Computed values

| Compound | Space group | Method | Result |
|---|---|---|---|
| CuAu-ordered InGaP2 | P-4m2 | PBEsol | unit cell volume 90.53 Å³; number of atoms in the cell 4; volume per atom 22.63 Å³ |
| rocksalt NbN | - | r2SCAN+rVV10 | unit-cell volume 87.65 Å³; number of atoms in the cell 8; volume per atom 10.96 Å³ |